formula, symmetry, theory, result
La2MgIr3Sn4, P-4m2, r2SCAN, interband ε_2 at 3 eV 10; interband ε_2 at 5 eV 9.5
Ti4NbNi4P4, I4/m, r2SCAN, interband ε_2 at 0.5 eV 54; interband ε_2 at 0.75 eV 43; interband ε_2 at 1 eV 33; interband ε_2 at 1.25 eV 32; interband ε_2 at 1.5 eV 25; interband ε_2 at 2 eV 18
WNi2Pt6, C2/m, r2SCAN, interband ε_2 at 0.5 eV 139; interband ε_2 at 0.75 eV 107; interband ε_2 at 1 eV 84; interband ε_2 at 1.25 eV 57; interband ε_2 at 1.5 eV 48; interband ε_2 at 2 eV 35
Th5Sn3, P63/mcm, r2SCAN, interband ε_2 at 0.5 eV 49; interband ε_2 at 0.75 eV 42; interband ε_2 at 1 eV 41; interband ε_2 at 1.25 eV 34; interband ε_2 at 1.5 eV 27; interband ε_2 at 2 eV 23
Mg8Ag6In, R-3, r2SCAN, interband ε_2 at 3 eV 8.8; interband ε_2 at 5 eV 2.3
Sr3Pd7Sb2, P2/m, r2SCAN, interband ε_2 at 3 eV 8.9; interband ε_2 at 5 eV 4.2
Sr4YTi3O12, Im-3m, r2SCAN, interband ε_2 at 0.5 eV 1.5; interband ε_2 at 0.75 eV 0.92; interband ε_2 at 1 eV 0.66; interband ε_2 at 1.25 eV 0.26; interband ε_2 at 1.5 eV 0.26; interband ε_2 at 2 eV 0.16
ScCu, Pnma, r2SCAN, interband ε_2 at 0.5 eV 68; interband ε_2 at 0.75 eV 53; interband ε_2 at 1 eV 37; interband ε_2 at 1.25 eV 30; interband ε_2 at 1.5 eV 20; interband ε_2 at 2 eV 12
BaLaS2, R-3m, r2SCAN+rVV10, interband ε_2 at 3 eV 0.36; interband ε_2 at 5 eV 4.7
SrMg8Zn4, I4/mmm, r2SCAN, interband ε_2 at 3 eV 6.9; interband ε_2 at 5 eV 1.6
Sn2SbAs, R3m, r2SCAN+rVV10, interband ε_2 at 3 eV 15; interband ε_2 at 5 eV 4.8
La2YNi2B2N3, I4/mmm, r2SCAN, interband ε_2 at 3 eV 8.0; interband ε_2 at 5 eV 5.5
Ta5Pd2, I4/mmm, r2SCAN, interband ε_2 at 0.5 eV 80; interband ε_2 at 0.75 eV 44; interband ε_2 at 1 eV 45; interband ε_2 at 1.25 eV 31; interband ε_2 at 1.5 eV 22; interband ε_2 at 2 eV 18
Fe15Ni, Pm-3m, r2SCAN, interband ε_2 at 3 eV 14; interband ε_2 at 5 eV 6.5
Ag2Nb3TeS6, Amm2, r2SCAN, interband ε_2 at 0.5 eV 3.4; interband ε_2 at 0.75 eV 0.64; interband ε_2 at 1 eV 1.3; interband ε_2 at 1.25 eV 1.4; interband ε_2 at 1.5 eV 2.8; interband ε_2 at 2 eV 9.5